First-principles data

According to r2SCAN, skutterudite rhodium triantimonide has a cell volume V of 807.0 Å³, a number of formula units Z of 8 and a volume per atom of 25.22 Å³.